Simulation summary

Within r2SCAN meta-GGA, Rb2CmNb2O7 (space group Cmcm) is found to have an energy above hull of 2 meV/atom, a cohesive energy of 6.00 eV/atom, a states at Fermi level of 0.08 per eV per atom, an unenhanced Sommerfeld coefficient of 0.23 ×10⁻⁴ k_B/K per atom, a density of 6.61 g/cm³ and a net moment of 0.00 μB per formula unit.

Within r2SCAN meta-GGA, Cm2AuP2O (space group C2/m) is found to have an energy above hull of 6 meV/atom, a cohesive energy of 5.19 eV/atom, a states at Fermi level of 0.03 per eV per atom, an unenhanced Sommerfeld coefficient of 0.10 ×10⁻⁴ k_B/K per atom, a density of 10.89 g/cm³ and a net moment of 0.00 μB per formula unit.

Y2AuSn2 (space group C2/m) was studied in r2SCAN meta-GGA, where its energy above hull equals 98 meV/atom, its cohesive energy equals 4.46 eV/atom, its states at Fermi level equals 0.63 per eV per atom, its unenhanced Sommerfeld coefficient equals 7.35 mJ/(mol K²), its density equals 8.14 g/cm³ and its formation energy with spin-orbit coupling equals -0.833 eV/atom.

La2FePt3As4 (space group P-4m2) was studied in r2SCAN meta-GGA, where its energy above hull equals 122 meV/atom, its cohesive energy equals 5.05 eV/atom, its states at Fermi level equals 0.46 per eV per atom, its unenhanced Sommerfeld coefficient equals 10.9 mJ/(mol K²), its density equals 10.37 g/cm³ and its formation energy with spin-orbit coupling equals -0.929 eV/atom.

ZrAuZn11 (space group C2/m) was studied in r2SCAN meta-GGA, where its energy above hull equals 19 meV/atom, its cohesive energy equals 2.12 eV/atom, its states at Fermi level equals 0.21 per eV per atom, its unenhanced Sommerfeld coefficient equals 6.4 mJ/(mol K²), its density equals 8.59 g/cm³ and its formation energy with spin-orbit coupling equals -0.180 eV/atom.

YAu6Ga2 (space group C2/m) was studied in r2SCAN meta-GGA, where its energy above hull equals 84 meV/atom, its cohesive energy equals 3.73 eV/atom, its states at Fermi level equals 0.34 per eV per atom, its unenhanced Sommerfeld coefficient equals 7.29 mJ/(mol K²), its density equals 13.56 g/cm³ and its formation energy with spin-orbit coupling equals -0.367 eV/atom.

Within r2SCAN meta-GGA, Cr2GeN (space group Cmcm) is found to have an energy above hull of 84 meV/atom, a cohesive energy of 4.26 eV/atom, a states at Fermi level of 0.69 per eV per atom, an unenhanced Sommerfeld coefficient of 6.48 mJ/(mol K²) and a density of 6.75 g/cm³.

Within r2SCAN meta-GGA, PtCu5Zn4 (space group C2/m) is found to have an energy above hull of 23 meV/atom, a cohesive energy of 3.29 eV/atom, a states at Fermi level of 0.30 per eV per atom, an unenhanced Sommerfeld coefficient of 7.0 mJ/(mol K²), a density of 10.15 g/cm³ and a formation energy with spin-orbit coupling of -0.185 eV/atom.